compound  space group  functional  result
rhombohedral Sc3N2  R-3m  DFT (r2SCAN)  cell volume (hexagonal axes) 213.8 Å³; number of formula units Z 3
Heusler NbCo2Al  -  DFT-PBEsol  unit cell volume (Z = 4) 204.4 Å³; volume per atom 12.77 Å³